First-principles data

## WReB4 in P-6m2
r²SCAN results
cell volume V (6 atoms): 55.74 Å³
volume per atom: 9.290 Å³

## lithiophilite (LiMnPO4)
r²SCAN results
unit-cell volume: 299.6 Å³
number of formula units Z: 4

## Cd1 Cu4 S8 Sn2 Zn1 in C2
HSE results
unit cell volume: 668.0 Å³
number of formula units Z: 2
volume per atom: 20.87 Å³

## Si2 V1 in I4/mmm
r²SCAN results
unit cell volume (Z = 2): 75.36 Å³

## Li1 Ti1 in P4/nmm
OFR2 results
unit cell volume (Z = 2): 73.27 Å³

## α-PtO2 in P-3m1
r²SCAN+rVV10 results
cell volume V (3 atoms): 33.96 Å³

## Li3 Ni7 in C2/m
BEEF-vdW results
volume of the unit cell (Z = 2): 224.5 Å³
volume per atom: 11.23 Å³

## K2NaCuCl6 in P21/c
r²SCAN+rVV10 results
conventional cell volume: 484.2 Å³
number of atoms in the cell: 20

## Sc2MgO4 in R3m
GGA-PBEsol results
unit-cell volume (hexagonal axes): 253.7 Å³
number of formula units Z: 3
volume per atom: 12.08 Å³

## TaPd2Au in R-3m
OFR2 results
volume of the conventional unit cell (hexagonal axes, Z = 3): 192.4 Å³

## triclinic CuWO4 in P-1
revPBE+D3 results
unit cell volume: 135.7 Å³
number of atoms in the cell: 12

## C1 I4 in I-42m
PBEsol+D3(BJ) results
volume of the unit cell: 316.6 Å³
number of formula units Z: 2
volume per atom: 31.66 Å³

## F1 Li2 in P-3m1
GGA-PBEsol results
unit cell volume: 35.85 Å³
number of atoms in the cell: 3

## H3 Pb1 Ti3 in Pm-3n
r²SCAN results
cell volume: 158.6 Å³
number of atoms in the cell: 14

## Ba3 Mn2 O9 W1 in P-3m1
r²SCAN results
unit cell volume (Z = 1): 196.2 Å³
volume per atom: 13.08 Å³

## Cd1 Cu1 Ga1 Hg1 Se4 in I-4
GGA-PBEsol results
unit cell volume: 395.9 Å³
number of formula units Z: 2

## O1 S1 Y1 in Cmce
HSE results
unit cell volume: 395.6 Å³
number of formula units Z: 8

## Cu1 La2 Mg4 Rh1 in Amm2
r²SCAN results
volume of the conventional unit cell (16 atoms): 371.5 Å³
volume per atom: 23.22 Å³

## Co1 Cr1 O4 in I-4
r²SCAN+U results
cell volume V (12 atoms): 240.6 Å³

## Si1 Te2 in Ibam
r²SCAN results
volume of the conventional unit cell (12 atoms): 451.1 Å³

## Ag1 Rh7 in Fm-3m
MS-PBEl results
unit cell volume: 449.0 Å³
number of formula units Z: 4
volume per atom: 14.03 Å³

## Co1 Pd3 in Pmmn
EAM (force field) results
conventional cell volume: 112.2 Å³
number of formula units Z: 2

## ordered MgS0.6Te0.4 in Imm2
MS0 results
conventional cell volume: 531.4 Å³
number of atoms in the cell: 20

## B19 MoPt
r²SCAN+D3 results
cell volume (4 atoms): 59.72 Å³